First-principles data

Crystal; Symmetry; Functional; Remark; Result
ordered In0.8Al0.2P0.8As0.2; I-4m2; r2SCAN+rVV10; -; "volume of the conventional unit cell 497.1 Å³; number of atoms in the cell 20"
K2NiF4-type Sr2MoO4; -; GGA-PBEsol; -; "volume of the conventional unit cell 193.3 Å³; number of formula units Z 2; volume per atom 13.81 Å³"
Ti5Re3; P4/mmm; r²SCAN; -; "volume of the conventional unit cell 125.6 Å³; number of formula units Z 1; volume per atom 15.70 Å³"
Cd3SeTe2; I-4m2; LDA; -; "volume of the conventional unit cell 367.3 Å³; number of atoms in the cell 12"
Sr4TiCoO8; Cmmm; MACE-MPA-0 (machine-learned potential); -; "volume of the conventional unit cell (Z = 2) 381.3 Å³; volume per atom 13.62 Å³"
Cs3CoGe4; Pmmn; GGA-PBE; -; "volume of the conventional unit cell 581.6 Å³; number of formula units Z 2; volume per atom 36.35 Å³"
SnSc4Te7; P-3m1; r2SCAN+rVV10; -; volume of the conventional unit cell (Z = 1) 365.0 Å³
Sn2ZrS2Se4; P-3m1; rVV10; -; volume of the conventional unit cell (9 atoms) 232.5 Å³
LuIn3O6; R3; SevenNet-0+D3(BJ) (machine-learned potential); -; "volume of the conventional unit cell (hexagonal axes) 395.2 Å³; number of atoms in the cell 30"
Cu3Au-type VPt3; -; HSE06; -; "volume of the conventional unit cell (Z = 1) 59.45 Å³; volume per atom 14.86 Å³"
VPd4Si5; P3m1; r²SCAN; -; "volume of the conventional unit cell 159.7 Å³; number of formula units Z 1"
Bi2S3; R-3m; r2SCAN+rVV10; -; volume of the conventional unit cell (hexagonal axes, 15 atoms) 392.6 Å³
YGe2TaO8; I-4; r²SCAN; -; volume of the conventional unit cell (Z = 2) 253.8 Å³
La15Ni8O32; Cm; r²SCAN; -; volume of the conventional unit cell (Z = 2) 1478 Å³
RhSi2O(PO4)3; P321; r²SCAN; -; volume of the conventional unit cell (38 atoms) 500.1 Å³
Y3Ir2Ge3; Cmcm; r²SCAN; -; "volume of the conventional unit cell 643.8 Å³; number of formula units Z 4"
NbMo2N3; P-3m1; PET-MAD-S 1.6 (machine-learned potential); -; "volume of the conventional unit cell (Z = 2) 123.4 Å³; volume per atom 10.28 Å³"
ordered Ga0.75Al0.25P0.5Sb0.5; Pmm2; MACE-MPA-0 (machine-learned potential); -; "volume of the conventional unit cell (8 atoms) 199.1 Å³; volume per atom 24.88 Å³"
C13H16AgClN2; P-1; r2SCAN+rVV10; -; "volume of the conventional unit cell 644.8 Å³; number of atoms in the cell 66; volume per atom 9.770 Å³"
BaAu4SnSb2; P4/mmm; r2SCAN+rVV10; -; volume of the conventional unit cell (8 atoms) 199.8 Å³
WNb2CN2; Amm2; r²SCAN; -; volume of the conventional unit cell (Z = 2) 128.9 Å³
YSc2Se3Cl3; P2/c; r2SCAN+rVV10; -; "volume of the conventional unit cell 465.1 Å³; number of formula units Z 2"
NaW3O9; Cmmm; r2SCAN+rVV10; -; "volume of the conventional unit cell 333.1 Å³; number of formula units Z 2"
SrMnCO2; Pmmm; PET-OMat-S (machine-learned potential); -; volume of the conventional unit cell (Z = 1) 62.86 Å³
GeGa2Se2Te2; R-3m; LDA; -; volume of the conventional unit cell (hexagonal axes, 21 atoms) 483.5 Å³
Zr3NbMo2N6; Cm; MACE-MPA-0 (machine-learned potential); -; "volume of the conventional unit cell (24 atoms) 277.7 Å³; volume per atom 11.57 Å³"
C14 Laves phase NbFe2; -; GGA-PBEsol; doubtful; "volume of the conventional unit cell 149.1 Å³; number of formula units Z 4; volume per atom 12.42 Å³"
CsNaHgSe; P4/nmm; r2SCAN+rVV10; -; "volume of the conventional unit cell 269.0 Å³; number of atoms in the cell 8; volume per atom 33.63 Å³"
ZrNbMn3Si; P-3m1; r²SCAN; -; volume of the conventional unit cell (Z = 2) 177.0 Å³
Ru2NiSi6; Immm; GGA-PBEsol; -; "volume of the conventional unit cell 251.4 Å³; number of atoms in the cell 18"
La5Ta2O12; C2/m; GGA-PBEsol; -; "volume of the conventional unit cell 580.0 Å³; number of atoms in the cell 38; volume per atom 15.26 Å³"
Mo3Ge4Si2; P4/nmm; r²SCAN; -; volume of the conventional unit cell (18 atoms) 274.9 Å³